{"compound": "PbC₂O₄", "space_group": "C2/c, No. 15", "method": "r2SCAN+rVV10", "volume of the conventional unit cell [Å³]": 361.5, "number of atoms in the cell": 28}
{"compound": "LiCr₂O₄", "space_group": "P2₁/c, No. 14", "method": "DFT (r2SCAN)", "unit cell volume [Å³]": 131.2, "number of atoms in the cell": 14}
{"compound": "ZrO₂", "space_group": "Pbcn, No. 60", "method": "SevenNet-0 (machine-learned potential)", "cell volume (Z = 12) [Å³]": 476.7}
{"compound": "Lu₃PBi₂", "space_group": "P3̄m1, No. 164", "method": "DFT (r2SCAN)", "unit cell volume (Z = 1) [Å³]": 159.7, "volume per atom [Å³]": 26.61}
{"compound": "Cd2STe", "space_group": "P4/mmm", "method": "PBEsol+U", "unit cell volume [Å³]": 94.58, "number of formula units Z": 1}
{"compound": "CsTcH8", "space_group": "C2/m", "method": "DFT (r2SCAN)", "unit cell volume [Å³]": 569.6, "number of atoms in the cell": 40}
{"compound": "TaTi₃Mo₄", "space_group": "Pmmm, No. 47", "method": "hybrid DFT (HSE06)", "cell volume (8 atoms) [Å³]": 126.5}
{"compound": "YCu", "space_group": "Pm-3m", "method": "vdW-DF3-opt2", "volume of the unit cell (2 atoms) [Å³]": 40.98}